Computed values

formula, space group, functional, result
AlSr3Na3P4, P63mc, r²SCAN+rVV10, average Bader volume of Na 11.3 Å3; average Bader volume of Sr 19.9 Å3; average Bader volume of Al 6.5 Å3; average Bader volume of P 44.5 Å3
Zr3C, Immm, r²SCAN, average Bader volume of Zr 20.4 Å3; average Bader volume of C 16.0 Å3
Sn2Ga6Zn, C2/m, r²SCAN, average Bader volume of Zn 15.7 Å3; average Bader volume of Ga 20.7 Å3; average Bader volume of Sn 27.5 Å3
IrTi3Se8, R-3m, r²SCAN+rVV10, average Bader volume of Ti 9.4 Å3; average Bader volume of Ir 17.0 Å3; average Bader volume of Se 27.4 Å3
Tl2KBr4, P2/m, r²SCAN+rVV10, average Bader volume of K 21.9 Å3; average Bader volume of Tl 29.3 Å3; average Bader volume of Br 41.0 Å3
Ir3S8, R-3, r²SCAN, average Bader volume of Ir 15.3 Å3; average Bader volume of S 17.2 Å3
Ga3ZnPt4Sr2, P-4m2, r²SCAN, average Bader volume of Sr 17.8 Å3; average Bader volume of Pt 25.7 Å3; average Bader volume of Zn 14.3 Å3; average Bader volume of Ga 14.7 Å3
NH4PO2N2H4, P21/c, r²SCAN+rVV10, average Bader volume of P 3.2 Å3; average Bader volume of O 17.4 Å3; average Bader volume of N 17.9 Å3; average Bader volume of H 2.9 Å3
TiInAgS3, Cmcm, r²SCAN, average Bader volume of Ag 23.7 Å3; average Bader volume of In 20.8 Å3; average Bader volume of Ti 9.1 Å3; average Bader volume of S 25.3 Å3
GaAu7Ag4, P-1, r²SCAN, average Bader volume of Ag 17.1 Å3; average Bader volume of Au 19.7 Å3; average Bader volume of Ga 15.7 Å3
PtNa2Br5, Cmcm, r²SCAN+rVV10, average Bader volume of Na 9.6 Å3; average Bader volume of Pt 17.9 Å3; average Bader volume of Br 37.4 Å3
Pt3CuO6, Cmmm, r²SCAN+U, average Bader volume of Cu 10.0 Å3; average Bader volume of Pt 14.1 Å3; average Bader volume of O 9.9 Å3
HfCuKF7, Cmcm, r²SCAN+U, average Bader volume of K 19.3 Å3; average Bader volume of Cu 9.4 Å3; average Bader volume of Hf 9.2 Å3; average Bader volume of F 13.5 Å3
BiDyBr6, C2, r²SCAN+rVV10, average Bader volume of Dy 15.9 Å3; average Bader volume of Bi 21.7 Å3; average Bader volume of Br 39.4 Å3
Pd2Ba6S, P21/c, r²SCAN, average Bader volume of Ba 42.6 Å3; average Bader volume of Pd 50.3 Å3; average Bader volume of S 36.0 Å3
Ga2Ir2MgSc, P-3m1, r²SCAN, average Bader volume of Sc 10.6 Å3; average Bader volume of Mg 5.1 Å3; average Bader volume of Ir 25.3 Å3; average Bader volume of Ga 14.1 Å3
Sn3SeS3, P21/m, r²SCAN+rVV10, average Bader volume of Sn 20.8 Å3; average Bader volume of Se 28.8 Å3; average Bader volume of S 30.1 Å3
VTi2Sb, P42/mmc, r²SCAN, average Bader volume of Ti 13.0 Å3; average Bader volume of V 14.7 Å3; average Bader volume of Sb 27.1 Å3
Ba8Sb3AsI4, R-3m, r²SCAN+rVV10, average Bader volume of Ba 31.3 Å3; average Bader volume of Sb 58.9 Å3; average Bader volume of As 50.8 Å3; average Bader volume of I 57.6 Å3
HfMgAc2O6, P21/c, r²SCAN, average Bader volume of Mg 4.6 Å3; average Bader volume of Ac 20.7 Å3; average Bader volume of Hf 9.6 Å3; average Bader volume of O 13.6 Å3
TaMn8Ru3, P3m1, r²SCAN, average Bader volume of Ta 14.6 Å3; average Bader volume of Mn 11.3 Å3; average Bader volume of Ru 17.6 Å3
Sc3BrCl7, Cm, r²SCAN+rVV10, average Bader volume of Sc 10.2 Å3; average Bader volume of Br 32.8 Å3; average Bader volume of Cl 30.5 Å3
La2PdPt4Ge3, P-4m2, r²SCAN, average Bader volume of La 20.8 Å3; average Bader volume of Pd 17.8 Å3; average Bader volume of Pt 22.5 Å3; average Bader volume of Ge 15.5 Å3
V3Ta2C4, C2/m, r²SCAN, average Bader volume of Ta 13.7 Å3; average Bader volume of V 8.3 Å3; average Bader volume of C 10.8 Å3
NiSrP, P213, r²SCAN, average Bader volume of Sr 18.5 Å3; average Bader volume of Ni 16.6 Å3; average Bader volume of P 23.3 Å3
Al5Cu4Fe, P4/mmm, r²SCAN, average Bader volume of Fe 19.2 Å3; average Bader volume of Cu 17.7 Å3; average Bader volume of Al 7.3 Å3
IrRhCaP2, P3221, r²SCAN, average Bader volume of Ca 13.6 Å3; average Bader volume of Rh 18.1 Å3; average Bader volume of Ir 22.9 Å3; average Bader volume of P 17.0 Å3
CoBiSeO6, P-31c, r²SCAN+U, average Bader volume of Bi 17.4 Å3; average Bader volume of Co 7.2 Å3; average Bader volume of Se 6.4 Å3; average Bader volume of O 12.2 Å3
scheelite-type zirconium silicate, -, r²SCAN, average Bader volume of Zr 9.6 Å3; average Bader volume of Si 2.8 Å3; average Bader volume of O 11.7 Å3
PuTl2Te3, C2/m, r²SCAN+rVV10, average Bader volume of Tl 31.4 Å3; average Bader volume of Pu 22.8 Å3; average Bader volume of Te 41.8 Å3
RhLa5Se4, I4/mmm, r²SCAN+rVV10, average Bader volume of La 23.3 Å3; average Bader volume of Rh 32.0 Å3; average Bader volume of Se 32.5 Å3
K2N3I, P4/mbm, r²SCAN, average Bader volume of K 21.5 Å3; average Bader volume of N 15.1 Å3; average Bader volume of I 54.0 Å3